Computed values

Calculations on Ba<sub>3</sub>Pt<sub>3</sub>Al<sub>2</sub>ZnIn<sub>3</sub> (space group Cm, No. 8) with PET-OMat-S (machine-learned potential) yield a unit cell volume of 655.8 Å³, a number of formula units Z of 2 and a volume per atom of 27.32 Å³.
With r2SCAN+D3(BJ), we obtain for Ca<sub>2</sub>TlTaO<sub>6</sub> (space group P4/mmm, No. 123) a unit cell volume of 139.6 Å³ and a number of formula units Z of 1.
Calculations on MnPdBr6 (space group C2/m) with r2SCAN+U+rVV10 yield a unit cell volume of 426.4 Å³ and a number of atoms in the cell of 16.
With SevenNet-l3i5 (machine-learned potential), we obtain for tetragonal YOF a unit cell volume of 82.90 Å³ and a number of formula units Z of 2.
Calculations on Ta<sub>4</sub>SnC<sub>2</sub>As (space group P-6m2, No. 187) with SOGGA yield a unit cell volume of 116.6 Å³ and a number of atoms in the cell of 8.
Calculations on InGaTe<sub>2</sub> (space group P3m1, No. 156) with DFT-LDA yield a unit cell volume of 253.1 Å³, a number of formula units Z of 2 and a volume per atom of 31.63 Å³.
With HSE06 hybrid DFT, we obtain for LaLuAl<sub>2</sub>O<sub>6</sub> (space group P-3m1, No. 164) a unit cell volume (Z = 1) of 123.9 Å³.
With GGA-PBE, we obtain for full-Heusler TaFe<sub>2</sub>Al a unit cell volume of 207.5 Å³, a number of formula units Z of 4 and a volume per atom of 12.97 Å³.
With r2SCAN meta-GGA, we obtain for Y<sub>3</sub>Pt<sub>5</sub>Se (space group P4/nmm, No. 129) a unit cell volume of 356.2 Å³ and a number of atoms in the cell of 18.
With HSE06 hybrid DFT, we obtain for Cu<sub>2</sub>RhSiS<sub>4</sub> (space group I-42m, No. 121) a unit cell volume of 294.2 Å³, a number of atoms in the cell of 16 and a volume per atom of 18.39 Å³.
Calculations on CaY2BeO5 (space group P21/c) with r2SCAN meta-GGA yield a unit cell volume of 408.2 Å³ and a number of atoms in the cell of 36.
Calculations on GeO<sub>2</sub> (space group P1, No. 1) with rigid-ion Morse (force field) yield a unit cell volume (12 atoms) of 268.5 Å³.
Calculations on wurtzite BAs (space group P6<sub>3</sub>mc, No. 186) with r2SCAN meta-GGA yield a unit cell volume (4 atoms) of 54.76 Å³.
With BEEF-vdW, we obtain for Ti<sub>3</sub>Mo<sub>2</sub> (space group R-3m, No. 166) a unit cell volume (hexagonal axes, Z = 3) of 245.1 Å³.
With r2SCAN meta-GGA, we obtain for Fr(H2SeO3)(HSeO3) (space group P1) a unit cell volume of 357.4 Å³ and a number of formula units Z of 2.
With rev-vdW-DF2, we obtain for PbSi<sub>4</sub>C<sub>4</sub>Sn (space group R3m, No. 160) a unit cell volume (hexagonal axes, 30 atoms) of 425.6 Å³.
Calculations on BaCuSb (space group P6<sub>3</sub>/mmc, No. 194) with r2SCAN meta-GGA yield a unit cell volume (6 atoms) of 176.2 Å³ and a volume per atom of 29.36 Å³.
Calculations on Ti<sub>2</sub>Zr<sub>2</sub>Se<sub>7</sub>Te (space group Pm, No. 6) with r2SCAN+D3(BJ) yield a unit cell volume (12 atoms) of 293.7 Å³ and a volume per atom of 24.48 Å³.
With GGA-PBEsol, we obtain for Pb3Ni2O5 (space group Cmmm) a unit cell volume of 283.7 Å³, a number of formula units Z of 2 and a volume per atom of 14.19 Å³.
Calculations on ZrV4W (space group F-43m) with TM yield a unit cell volume (Z = 4) of 363.6 Å³ and a volume per atom of 15.15 Å³.
With HSE06+D3, we obtain for AlSCl (space group P3m1, No. 156) a unit cell volume (3 atoms) of 71.89 Å³.
With GGA-PBE, we obtain for Sn<sub>5</sub>S<sub>4</sub>Se (space group Immm, No. 71) a unit cell volume (20 atoms) of 511.1 Å³.
With r2SCAN+U, we obtain for Ni3V2O8 (space group R-3m) a unit cell volume (hexagonal axes) of 416.1 Å³ and a number of atoms in the cell of 39.
With r2SCAN+rVV10, we obtain for BaAs<sub>2</sub> (space group Pc, No. 7) a unit cell volume of 529.7 Å³, a number of formula units Z of 6 and a volume per atom of 29.43 Å³.
With r2SCAN meta-GGA, we obtain for rock-salt InN a unit cell volume (Z = 4) of 100.9 Å³ and a volume per atom of 12.61 Å³.
Calculations on Rb<sub>2</sub>AsSnH (space group P2<sub>1</sub>/m, No. 11) with r2SCAN meta-GGA yield a unit cell volume (Z = 2) of 318.4 Å³ and a volume per atom of 31.84 Å³.
Calculations on Nb<sub>2</sub>Ir<sub>3</sub>Zn (space group P4/mmm, No. 123) with GGA-PBEsol yield a unit cell volume of 89.52 Å³ and a number of formula units Z of 1.
With SevenNet-l3i5 (machine-learned potential), we obtain for In<sub>4</sub>AlN<sub>2</sub>P<sub>3</sub> (space group R3m, No. 160) a unit cell volume (hexagonal axes) of 618.9 Å³ and a number of atoms in the cell of 30.
With WC, we obtain for YInAsBr3 (space group Pmmm) a unit cell volume (Z = 1) of 182.3 Å³ and a volume per atom of 30.38 Å³.
Calculations on Mo<sub>6</sub>SnPt (space group Pm-3, No. 200) with DFT-LDA yield a unit cell volume (8 atoms) of 123.5 Å³.
Calculations on In<sub>2</sub>Ga<sub>2</sub>MgCdO<sub>8</sub> (space group Pm, No. 6) with MACE-MPA-0+D3(BJ) (machine-learned potential) yield a unit cell volume of 174.6 Å³, a number of formula units Z of 1 and a volume per atom of 12.47 Å³.
Calculations on Cd<sub>4</sub>ZnS<sub>2</sub>Te<sub>3</sub> (space group R3m, No. 160) with GGA-PBEsol yield a unit cell volume (hexagonal axes) of 867.5 Å³ and a number of atoms in the cell of 30.